At the r2SCAN's bands fitted to HSE06's (with spin-orbit coupling) level, CdBe4Te5 (I-4) (temperature: 900, bands: hse06, doping: 19) shows a band gap (+) or band overlap (−) of the band structure used, in HSE06 with SOC of 2.54 eV.